DFT results

According to mBEEF, W3V (Fm-3m, no. 225) has a cell volume (Z = 4) of 237.3 Å³.
According to r²SCAN+rVV10, ThAl (Cmcm, no. 63) has a volume of the unit cell of 213.2 Å³ and a number of formula units Z of 4.
At the r²SCAN level, gamma-HFeO2 (Cmcm, no. 63) (remark: not the ground state; doubtful: the cell's symmetry or starting geometry may have kept it from a lower structure) shows a conventional cell volume (Z = 4) of 140.2 Å³.
According to r²SCAN, CoRhP (Pnma) has a unit cell volume (Z = 4) of 139.7 Å³.
At the rVV10 level, NaBaP3O9 (P212121, no. 19) shows a unit cell volume (Z = 4) of 790.7 Å³.
At the r²SCAN level, HfPdAs (Pnma) shows a unit cell volume (12 atoms) of 202.1 Å³.
According to r²SCAN, YPdZn (Pnma, no. 62) has a cell volume of 232.8 Å³ and a number of formula units Z of 4.
According to r²SCAN, EuAuBi (P63mc, no. 186) has a unit cell volume (Z = 2) of 167.6 Å³.
According to r²SCAN, SrY2Se4 (P2/m, no. 10) has a unit-cell volume (Z = 1) of 212.8 Å³ and a volume per atom of 30.40 Å³.
At the PBE+D4 level, K2S3 (Cmc21, no. 36) shows a conventional cell volume of 535.9 Å³ and a number of atoms in the cell of 20.
According to MACE-MPA-0 (machine-learned potential), Sc2AlN3 (P3m1, no. 156) has a unit cell volume (Z = 1) of 79.62 Å³.
At the r²SCAN level, Sr2CdSb2 (Cmc21, no. 36) shows a unit cell volume of 682.1 Å³, a number of formula units Z of 4 and a volume per atom of 34.10 Å³.
According to r²SCAN, Fe2H (P-4m2) has a unit cell volume (Z = 1) of 26.22 Å³.
At the DFT-LDA level, KNaLiSb (R3m, no. 160) shows a unit cell volume (hexagonal axes) of 360.2 Å³ and a number of formula units Z of 3.
At the DFT-LDA level, Na3Ta2SbO9 (P-3m1, no. 164) shows a unit cell volume of 179.8 Å³ and a number of formula units Z of 1.
According to r²SCAN+U, BaCaFeF7 (P21/c) has a unit-cell volume (Z = 4) of 571.2 Å³ and a volume per atom of 14.28 Å³.